## a-Be$_{0.9}$In$_{0.1}$O$_{1.05}$ in contact with 4H-SiC
r²SCAN results
remark: a learned potential made the glass
insulator density: 3.16 g/cm³
insulator's optical permittivity: 2.86

## a-La$_{0.6}$Ta$_{0.4}$O$_{1.9}$ in contact with 4H-SiC
r²SCAN results
remark: a learned potential made the glass
insulator density: 6.863 g/cm³
insulator's optical permittivity: 4.043